tetragonal Ga₂ZnTe₄ [I4̄2m, tetragonal]
functional: r2SCAN+rVV10
vibrational entropy (50 K): 48.3 J/(mol K)
vibrational entropy (100 K): 119.7 J/(mol K)
vibrational entropy (200 K): 221.9 J/(mol K)
vibrational entropy (298 K): 287.7 J/(mol K)
vibrational entropy (600 K): 407.4 J/(mol K)
vibrational entropy (1000 K): 495.6 J/(mol K)